DFT results

Compound	Symmetry	Theory	Result
CaMn6O12	P-1	r²SCAN+U	cell volume (19 atoms) 258.8 Å³
Ti6Al2O	Fm-3m	PBEsol	cell volume 528.3 Å³; number of atoms in the cell 36